Crystal  Symmetry  Theory  Remark  Pugh's ductility index (B/G)  Speed of longitudinal sound waves [km/s]  S-wave velocity VS [km/s]  Mean sound speed [km/s]  TD [K]  Lower limit of lattice thermal conductivity [W m⁻¹ K⁻¹]  expt.
Ba8SrGa2  C2/m, No. 12  r2SCAN  metallic, and in good metals electrons carry most of the heat  1.72  2.27  1.30  1.44  116  0.20  -
SrZrO3  Imma  r2SCAN  -  1.91  7.10  3.94  4.39  543  1.4  -
Fe6O7F5  Pm, No. 6  r2SCAN+U  -  2.16  6.95  3.72  4.15  558  1.6  -
SrCrCoP2  I-4m2, No. 119  r2SCAN  metallic, and in good metals electrons carry most of the heat  1.52  5.10  3.02  3.35  383  0.91  -
Ca2GeO4  P2_1/c, No. 14  r2SCAN  -  2.21  6.40  3.40  3.80  481  1.3  -
ZrTaNb2Co2  Fmm2, No. 42  r2SCAN  metallic, and in good metals electrons carry most of the heat  4.03  5.03  2.17  2.46  290  0.82  -
BN  P-6m2, No. 187  r2SCAN+rVV10  -  1.44  11.0  6.58  7.28  1049  3.1  BN (cubic, F-43m): longitudinal speed of sound 16365 m/s (polycrystal, sintered single-phase compact); BN (zinc blende, F-43m): transverse speed of sound 11200 m/s (orientational average, inelastic X-ray scattering); BN (zincblende, F-43m): Debye temperature 1700 K
Y4InSn3  Pmm2, No. 25  r2SCAN  metallic, and in good metals electrons carry most of the heat  1.76  4.40  2.50  2.78  273  0.57  -
KNi(SeO4)2  P-1, No. 2  r2SCAN+U  -  1.47  4.16  2.49  2.75  338  0.86  -
LiGeSe2  P-1, No. 2  r2SCAN  -  1.77  3.05  1.73  1.93  199  0.44  -
Ti4IrCu  P4/mmm  r2SCAN  metallic, and in good metals electrons carry most of the heat  2.06  5.68  3.09  3.44  413  1.1  -
La2Sc4Ge3O2  I4/mmm, No. 139  r2SCAN  metallic, and in good metals electrons carry most of the heat  1.47  5.69  3.40  3.76  412  0.94  -
C7H10O6  P2_1, No. 4  r2SCAN+rVV10  -  2.43  3.81  1.97  2.20  325  1.1  -
VPd4Pt4  I4/mmm, No. 139  r2SCAN  metallic, and in good metals electrons carry most of the heat  3.13  4.58  2.17  2.44  296  0.82  -
Ca4Au3  R-3m, No. 166  r2SCAN  metallic, and in good metals electrons carry most of the heat  2.62  3.09  1.56  1.75  174  0.39  -
beta-BiB3O6  -  r2SCAN  -  1.88  5.51  3.07  3.42  467  1.4  -
ZnFeGe2O6  C2/c  r2SCAN+U  -  2.20  5.81  3.09  3.45  457  1.3  -
Sr2Ni2ZrS5  C2/m, No. 12  r2SCAN  -  1.89  4.87  2.72  3.02  332  0.78  -
Ta4Nb5Pd2  P-1, No. 2  r2SCAN  metallic, and in good metals electrons carry most of the heat  3.36  4.65  2.15  2.42  278  0.74  -
Sn(SeO3)2  Pa-3, No. 205  r2SCAN  -  1.57  4.13  2.42  2.69  321  0.80  -
TaW2Se4S2  R3m, No. 160  r2SCAN+rVV10  metallic, and in good metals electrons carry most of the heat  1.51  3.48  2.06  2.28  250  0.57  -
defect chalcopyrite CdIn2Se4  I-4  r2SCAN+rVV10  -  2.07  3.17  1.72  1.92  187  0.39  -
Ti5CuZn4  Pmma  r2SCAN  metallic, and in good metals electrons carry most of the heat  2.50  5.38  2.75  3.08  370  0.98  -
LiZr2(PO4)3  R-3c  r2SCAN  -  1.82  6.66  3.75  4.17  518  1.4  -